First-principles data

In4SeS3 (P3m1) by PBE+D3(BJ) → conventional cell volume 217.0 Å³, number of formula units Z 1, volume per atom 27.12 Å³
RbCd3Br7 (C2/m) by r²SCAN+rVV10 → volume of the conventional unit cell (Z = 2) 660.9 Å³, volume per atom 30.04 Å³
AlB2N2P (Cm) by PBEsol → unit cell volume 309.3 Å³, number of atoms in the cell 24, volume per atom 12.89 Å³
Ni9AgAu2C3 (P-3m1) by SevenNet-0 (machine-learned potential) → unit cell volume 170.6 Å³, number of formula units Z 1, volume per atom 11.37 Å³
GeMoO4 (C2/m) by r2SCAN → unit cell volume 243.6 Å³, number of atoms in the cell 24
Laves phase Ti2Ni3Si by r2SCAN → unit cell volume (12 atoms) 148.6 Å³, volume per atom 12.38 Å³
Ti4Au4AlIn3 (Imm2) by PBEsol → unit cell volume 420.8 Å³, number of formula units Z 2, volume per atom 17.53 Å³
HfVZn2 (R3m) by r2SCAN → unit-cell volume (hexagonal axes) 937.2 Å³, number of formula units Z 15
Ru2Si3 (Pbcn) by PBE+D3 → unit cell volume (Z = 8) 541.6 Å³
Sr2H3Br (P-3m1) by optPBE-vdW → volume of the conventional unit cell 110.4 Å³, number of atoms in the cell 6, volume per atom 18.41 Å³
ZnBe4SSe4 (I-4m2) by PET-MAD-S 1.6 (machine-learned potential) → unit cell volume 352.4 Å³, number of formula units Z 2
TmMnO3 (Pnma) by r²SCAN+U → unit cell volume 220.2 Å³, number of atoms in the cell 20, volume per atom 11.01 Å³
SnTiO2 (P-6) by PBEsol → volume of the unit cell (Z = 3) 168.2 Å³
Hg3S2Te (P3m1) by PET-MAD-S 1.6 (machine-learned potential) → unit cell volume 174.4 Å³, number of formula units Z 1
NaYbS2 (R-3m) by PBEsol → volume of the conventional unit cell (hexagonal axes, Z = 3) 255.1 Å³
CuPdF6 (P-1) by r2SCAN → unit cell volume 95.20 Å³, number of formula units Z 1